We ran r²SCAN on Ag3InF7 (Cm, no. 8) and found that its B0 is 63 GPa.

We ran r²SCAN on Mg4Pd3Ga (P4/mmm, no. 123) and found that its B0 is 87 GPa.

We ran r²SCAN on Hf3Ta2Ga3 (P6_3/mcm, no. 193) and found that its B0 is 155 GPa.

When Sc4IrIn3 (P4/mmm, no. 123) is calculated with GGA-PBEsol, the B0 is 86 GPa.

When Bi3IrO7 (Cmcm, no. 63) is calculated with r²SCAN, the B0 is 150 GPa.

When YTi2Ir3 (P4/mmm) is calculated with r²SCAN, the B0 is 191 GPa.

We ran r²SCAN on Zr4CuSi (P4/mcc) and found that its B0 is 117 GPa.

We ran r2SCAN+rVV10 on C7H6FNO (P2_1/c, no. 14) and found that its B0 is 12 GPa.

When Ti4MnC5 (I4/m, no. 87) is calculated with r²SCAN, the B0 is 252 GPa.

When Zn3CdS2Se2 (R-3m, no. 166) is calculated with MACE-MPA-0 (machine-learned potential), the B0 is 72 GPa.

We ran r²SCAN on SrPd4As3 (P4/mmm, no. 123) and found that its B0 is 105 GPa.

When YRhCoP2 (I-4m2, no. 119) is calculated with SevenNet-0 (machine-learned potential) (remark: not the ground state), the B0 is 155 GPa.

When Ca2GeN2 (Cmce, no. 64) is calculated with r²SCAN, the B0 is 85 GPa.

We ran r²SCAN on ScPdSi (Pnma, no. 62) and found that its B0 is 135 GPa.

We ran r2SCAN+U on BaMn2V2O8 (R-3, no. 148) and found that its B0 is 72 GPa.

We ran PET-OMat-S (machine-learned potential) on Ga7AlN4P4 (P3m1, no. 156) and found that its B0 is 98 GPa.